Calculated properties

1. Cu2GaAlTe4 (I-4, no. 82): DFT (r2SCAN) unit cell volume 437.3 Å³, number of formula units Z 2, volume per atom 27.33 Å³
2. ScGaSb2Te6 (R3m, no. 160): r²SCAN+rVV10 unit cell volume (hexagonal axes) 916.8 Å³, number of formula units Z 3
3. Hf8ZrTi3N4 (C2/m, no. 12): DFT (r2SCAN) volume of the unit cell 528.9 Å³, number of atoms in the cell 32
4. wurtzite gallium mononitride (P6_3mc, no. 186): PW91 volume of the unit cell (4 atoms) 48.39 Å³
5. Ta3OsC (P4/nmm, no. 129): DFT (r2SCAN) volume of the conventional unit cell (Z = 4) 289.6 Å³
6. Y3SiN4F (I4/mcm, no. 140): DFT (r2SCAN) unit cell volume (36 atoms) 436.3 Å³
7. Mn3Fe5As4 (P4mm): DFT (r2SCAN) unit-cell volume (Z = 1) 173.2 Å³
8. WMoC2 (Pmm2, no. 25): DFT (PBEsol) unit cell volume 41.00 Å³, number of formula units Z 1
9. SbTaS4 (Cm, no. 8): DFT (LDA) conventional cell volume (Z = 2) 247.3 Å³
10. Ti2PtN (R-3m, no. 166): DFT (r2SCAN) cell volume (hexagonal axes) 151.9 Å³, number of atoms in the cell 12
11. CsAlTe2 (I4/mcm, no. 140): r²SCAN+rVV10 cell volume 584.6 Å³, number of formula units Z 4
12. In3AsSb2 (P63mc): DFT (LDA) cell volume V 380.1 Å³, number of formula units Z 2